Task: estimate the DFT (r2SCAN) result for SrZnInAl2 in Imm2, No. 44.
Answer: V/N 22.6 A^3/atom

Q: What does r2SCAN+rVV10 give for KHg2(SO3)Cl3 in Cmc21, No. 36?
A: The effective mass of electrons in the layer plane is 0.95 m_0, the DOS effective mass md* of the conduction band is 1.7 m_0, the 300 K effective density of conduction-band states NC is 5.4e+19 per cm³, the energy separation between the two lowest conduction bands is 0.53 eV, the hole mass is 4.2 m_0 and the effective mass of holes within the layers is 2.9 m_0.

Q: What does r2SCAN+rVV10 give for RbK2InBr4 in P2/m, No. 10?
A: The theoretical band-gap energy is 3.43 eV.

Q: What does DFT (r2SCAN) give for SrLaPdAg in Amm2, No. 38?
A: The electric field gradient Vzz at Sr is 1.92 ×10²¹ V/m², the asymmetry parameter of the electric field gradient at Sr is 0.61, the size of the Sr NMR quadrupolar coupling CQ is 14.1 MHz, the frequency of the uppermost Sr NQR line is 2.28 MHz, the electric field gradient Vzz at La is 5.10 ×10²¹ V/m² and the asymmetry parameter of the electric field gradient at La is 0.46.

Q: What does hybrid DFT (HSE06) give for a vacancy of Hf next to a vacancy of O in HfZrO4 in Pc (an ordered alloy)?
A: The metastable E(-1/-2) - E_VBM is 1.31 eV and the metastable E_CBM - E(-1/-2) is 4.28 eV.

Task: estimate the r2SCAN with spin–orbit coupling result for NaMnPdO4 in Imma.
Answer: m_orb(Mn) for M ∥ c -0.019 μB

Q: What does DFT (r2SCAN) give for PdAgGa4 in Fddd, No. 70?
A: The modulus of rigidity (G) is 20.0 GPa, the Young modulus is 54.7 GPa, the Poisson ratio is 0.37, the density is 7.70 g cm⁻³, the bulk modulus is 57.1 GPa and the universal elastic anisotropy index is 4.3.

Q: What does DFT (r2SCAN) give for the (110) face of Ho5Mg24 in I-43m, No. 217 (terminated by 2 Mg over HoMg2)?
A: The work function φ is 3.48 eV.

Q: What does DFT (r2SCAN) give for La(SH)2Br in P21/m?
A: The ΔE_hull is 0.0 meV/atom, the cohesive energy (E_coh) is 3.97 eV per atom and the density is 3.81 g cm⁻³.

Q: What does DFT (PBEsol) give for iodine incorporated on the tellurium sublattice (I_Te) (site 2 of 3) in Cd2Zn2SeTe3 in P3m1, No. 156 (1-in-12 replacement)?
A: The energy of substitution is 0.44 eV.

Q: What does DFT (r2SCAN) give for the indium-vacancy pair (In_Sn–V_O) in α-SnO in P4/nmm, No. 129?
A: The binding energy of the complex (positive if bound) for (In_Sn-V_O)^{+1} from In_Sn^{-1} + V_O^{+2} is 0.59 eV and the binding energy of the complex (positive if bound) for (In_Sn-V_O)^{-1} from In_Sn^{-1} + V_O^{0} is 0.08 eV.

Q: What does DFT (r2SCAN) give for Pd2GaTe in P21/c, No. 14?
A: The bulk modulus K is 95 GPa.